{"formula": "C28H32ClCuN8S4", "sg": "I-4, no. 82", "xc": "r²SCAN+rVV10", "Cl-site field-gradient asymmetry parameter": 0.00, "size of the Cl NMR quadrupolar coupling CQ [MHz]": 5.18, "position of the highest-frequency peak in the chlorine NQR spectrum [MHz]": 2.59}
{"formula": "Ag2Pd2RhO6", "sg": "C2/m, no. 12", "xc": "r2SCAN", "largest spin magnetic moment in an atom-centered sphere [μ_B]": 0.22}
{"formula": "CsAgPSe3", "sg": "P21/c", "xc": "r²SCAN+rVV10", "root-mean-square displacement of Cs along one axis at 0 K [Å]": 0.053, "root-mean-square displacement of Ag along one axis at 0 K [Å]": 0.054, "root-mean-square displacement of P along one axis at 0 K [Å]": 0.049, "root-mean-square displacement of Se along one axis at 0 K [Å]": 0.051}
{"formula": "InSe3", "sg": "P1", "case": "at 300 K", "xc": "r²SCAN+rVV10", "phonon frequency at which cumulative κ_lat reaches 50% of the total [cm⁻¹]": 27, "phonon frequency at which cumulative κ_lat reaches 90% of the total [cm⁻¹]": 66}
{"formula": "ZrFe5O3", "sg": "P31m, no. 157", "case": "fixed ZrTi5O3 cell", "xc": "r2SCAN", "lowest zone-center optical phonon frequency (negative if imaginary) [cm⁻¹]": 49.44}
{"formula": "Rb2HgSe", "sg": "Fm-3m, no. 225", "xc": "r²SCAN+rVV10", "volume per atom [Å³/atom]": 33.9}
{"formula": "Ag2CdSiSe2S2", "sg": "C2", "xc": "r²SCAN + SOC", "remark": "The undoped crystal's own electrons and holes change the coefficient by 10 μV/K or more up to 10¹⁸ per cm³ at 900 K, and the second set's often at heavier doping and lower temperature too. Those values hang on the gap, and on giving electrons and holes the same relaxation time. r2SCAN usually makes a gap too narrow. HSE06 gives these bands a gap of 1.70 eV", "Seebeck coefficient α (undoped, direction of maximum σ, T = 600 K) [uV/K]": -563, "Seebeck coefficient α (undoped, direction of maximum σ, T = 900 K) [uV/K]": -406, "intrinsic S at T = 600 K along the principal axis with the second-largest σ [uV/K]": -579, "intrinsic S at T = 900 K along the principal axis with the second-largest σ [uV/K]": -414, "undoped Seebeck coefficient along the third-best conducting direction at 600 K [uV/K]": -887, "undoped Seebeck coefficient along the third-best conducting direction at 900 K [uV/K]": -574}
{"formula": "InAsS3", "sg": "Pnma", "case": "Se on As's site", "xc": "DD-RSH-CAM", "transition level ε(+1/0) measured from the VBM [eV]": 0.90, "transition level ε(+1/0) measured down from the CBM [eV]": 0.98, "transition level ε(0/-1) measured from the VBM [eV]": 1.03, "transition level ε(0/-1) measured down from the CBM [eV]": 0.85}
{"formula": "Ca3Fe2Si3O12", "sg": "Ia-3d, no. 230", "xc": "HSEsol", "theoretical smallest direct gap [eV]": 3.97}
{"formula": "Ba2PtHfO6", "sg": "Fm-3m, no. 225", "xc": "r2SCAN", "G [GPa]": 102, "elastic modulus (E) [GPa]": 258, "Poisson's ratio": 0.26, "crystal density [g/cc]": 9.01, "bulk modulus B [GPa]": 178, "universal anisotropy index A^U": 0.23}
{"formula": "C7H7NO6Zn", "sg": "C2/c, no. 15", "xc": "r²SCAN+rVV10", "effective mass of electrons in the layer plane [m_e]": 4.7, "electron DOS effective mass [m_e]": 4.9, "CB effective density of states at 300 K [cm^-3]": 2.7e+20, "ΔE to next CB [eV]": 0.00, "effective hole mass [m_e]": 5.1, "hole eff. mass (in-plane) [m_e]": 5.5}
{"formula": "PdCrSnO6", "sg": "P4_2nm, no. 102", "xc": "r²SCAN shifted to the HSE06 gap", "theoretical blueshift of the absorption onset from the bandgap [eV]": 0.07, "direct absorption onset at α = 10 μm⁻¹ [eV]": 2.33, "589 nm absorption coefficient due to k-conserving transitions [per μm]": 0.00, "ideal solar cell efficiency for a 0.5 μm thick absorber with direct absorption only [%]": 14.5}
{"formula": "TiPdPt4", "sg": "Cmmm, no. 65", "xc": "r2SCAN", "(ρλ)_max (worst transport axis) [×10⁻¹⁶ Ω m²]": 15.6}
{"formula": "La6SbSe3S2", "sg": "C2/m, no. 12", "xc": "r²SCAN+rVV10", "N(EF) with SOC [per eV per atom]": 0.53}
{"formula": "ZrTaGe2Sb2", "sg": "P4mm", "xc": "r2SCAN", "interband contribution to ε2 at 3 eV": 23, "interband contribution to ε2 at 5 eV": 19}
{"formula": "SrRhIrSn2", "sg": "P4/nmm, no. 129", "xc": "r2SCAN", "average QTAIM atomic volume of Sr [Å3]": 18.6, "average QTAIM atomic volume of Rh [Å3]": 22.8, "average QTAIM atomic volume of Ir [Å3]": 28.0, "average QTAIM atomic volume of Sn [Å3]": 20.9}
{"formula": "cubic Laves phase HfV2", "xc": "BEEF-vdW", "remark": "from a calculation that gave no moduli", "stiffness matrix element C11 [GPa]": 142, "stiffness matrix element C12 [GPa]": 147, "stiffness matrix element C13 [GPa]": 147, "stiffness matrix element C33 [GPa]": 142, "stiffness matrix element C44 [GPa]": -0.8, "stiffness matrix element C66 [GPa]": -0.8, "experimental value": "C11 = 128 GPa (Laves C15, 200 K), C12 = 102 GPa (Laves C15, 200 K), C44 = 17 GPa (Laves C15, 200 K)"}
{"formula": "Mg4ZnS5", "sg": "I4/m", "xc": "r2SCAN", "volume per atom [Å³/atom]": 17.3}
{"formula": "Ti10CoAs5(411) surface", "sg": "I422, no. 97", "xc": "r2SCAN", "surface formation energy [J m⁻²]": 1.82}
{"formula": "Ta4Nb3Pt", "sg": "P4/mmm, no. 123", "xc": "r2SCAN", "remark": "metallic, and in good metals electrons carry most of the heat", "Pugh's ratio B/G": 2.60, "vl [km/s]": 4.73, "S-wave velocity VS [km/s]": 2.39, "mean sound speed [km/s]": 2.68, "θ_Debye [K]": 307, "minimum lattice thermal conductivity [W/m-K]": 0.78}
{"formula": "Co4FePtNi12", "sg": "P-1, no. 2", "case": "under uniaxial strain of +1% in the [100] direction", "xc": "PBEsol", "length of lattice vector a [Å]": 4.343, "lattice parameter b [Å]": 6.541, "unit-cell edge length c [Å]": 7.398, "crystal density [g/cc]": 10.18, "mean nearest-neighbour (NN) spacing [Å]": 2.427, "shortest Ni–X distance (X in the first shell) [Å]": 2.409}
{"formula": "Y6Bi3TeSe2", "sg": "C2/m, no. 12", "xc": "r²SCAN+rVV10", "distance between the nearest yttrium and selenium atoms [Å]": 2.95, "distance between the nearest yttrium and bismuth atoms [Å]": 3.04, "distance between the nearest yttrium and tellurium atoms [Å]": 3.06}
{"formula": "CuH10C10P2O2I", "sg": "C2, no. 5", "xc": "r²SCAN+rVV10", "isochoric specific heat capacity (298 K) [kJ/(kg K)]": 0.688}
{"formula": "Ca2NI", "sg": "P6_3/mmc, no. 194", "xc": "r2SCAN", "dimensionless Fröhlich coupling strength for electrons": 1.85, "polaron binding energy E_pol (electron) [meV]": 85, "e⁻ polaron eff. mass [m_e]": 1.0, "mean LO phonon frequency ωLO [meV]": 45}